When HfSb2 (space group P4/nmm, no. 129) is calculated with PET-MAD-S 1.6 (machine-learned potential), the shear modulus (Hill average) is 40.41 GPa, the Young's modulus (Hill average) is 105.4 GPa, the elastic constant C11 is 126.8 GPa, the elastic constant C12 is 90.30 GPa, the elastic constant C13 is 50.72 GPa and the elastic constant C33 is 172.8 GPa. We ran PET-OMat-S+D3(BJ) (machine-learned potential) on Sr2ZnSbAs (space group Cmc2_1, no. 36) and found that its volume is 29 Å³/atom.